Computed values

| formula | space group | functional | V/N [Å^3/atom] |
|---|---|---|---|
| SrNiAuZn2 | #63 | r2SCAN+rVV10 | 19.0 |